{"formula": "KNaFeGeO4", "sg": "I-4, no. 82", "xc": "r2SCAN+U", "E_form [eV per atom]": -1.9}
{"formula": "cation-ordered orthorhombic zinc titanium nitride", "xc": "HSE06 with spin-orbit coupling where it matters, averaged at 300 K, over all directions", "avg. m_h* at the HSE06 level [mₑ]": 1.61}
{"formula": "RbGa3S5", "sg": "P2_1/c, no. 14", "xc": "r2SCAN+rVV10", "mean atomic volume [Å3/atom]": 25}
{"formula": "Cu2Ge3Te4", "sg": "C2/m", "xc": "HSE", "calculated band-gap energy [eV]": 0.7}
{"formula": "Nb5Pd4P4", "sg": "I4/m, no. 87", "case": "(001)-oriented surface, outermost layer Nb5Pd4P4, subsurface Nb5Pd4P4", "xc": "r²SCAN", "half the trace of the surface stress tensor (tensile positive) [N/m]": 3.1}
{"formula": "Ti4STe7", "sg": "P3m1, no. 156", "xc": "HISS+SOC", "calculated band-gap energy [eV]": 0.4}
{"formula": "Ti2Pt", "sg": "I4/mmm, no. 139", "xc": "MACE-MPA-0 (machine-learned potential)", "VRH shear modulus G [GPa]": 71.98, "Hill Young's modulus E_H [GPa]": 191.0, "elastic stiffness constant C11 [GPa]": 245.5, "elastic stiffness constant C12 [GPa]": 161.1, "elastic stiffness constant C13 [GPa]": 148.9, "elastic stiffness constant C33 [GPa]": 247.8}
{"formula": "Mg2Ga2O5", "sg": "P21/m", "xc": "r²SCAN", "calculated band-gap energy [eV]": 3.4}
{"formula": "BaCaPd2Al4", "sg": "Amm2, no. 38", "xc": "r²SCAN", "avg. Bader charge (Ba) [e]": 1.14, "avg. Bader charge (Ca) [e]": 1.40, "avg. Bader charge (Pd) [e]": -2.97, "avg. Bader charge (Al) [e]": 0.85}
{"formula": "antiperovskite Dy3InN", "case": "neutral In vacancy (V_In), In-rich chemical potentials", "xc": "r²SCAN", "formation energy [eV]": 4.8}
{"formula": "barium metaphosphate", "sg": "P2_12_12_1, no. 19", "xc": "r²SCAN", "remark": "signs depend on the cell's orientation", "linear electrooptic coefficient r63 (ionic term) [pm/V]": -0.10, "linear electrooptic coefficient r52 (ionic term) [pm/V]": 0.12, "linear electrooptic coefficient r41 (ionic term) [pm/V]": 0.07}
{"formula": "Rb4CdPu3O12", "sg": "Im-3m", "xc": "r²SCAN", "hull distance [meV per atom]": 11, "E_coh per atom [eV per atom]": 4.81, "calculated density [g/cm^3]": 7.30, "E_form (SOC) [eV per atom]": -2.481}